DFT results

Crystal  Space group  System  Functional  Result
Ir<sub>3</sub>Si<sub>4</sub>  Pnma, #62  temperature: 300 K  DFT (r2SCAN)  frequency at 50% cumulative lattice thermal conductivity 63 cm-1; frequency at 90% cumulative lattice thermal conductivity 138 cm-1
Na<sub>2</sub>PdC<sub>2</sub>  P-3m1, #164  temperature: 300 K  DFT (r2SCAN)  frequency at 50% cumulative lattice thermal conductivity 72 cm-1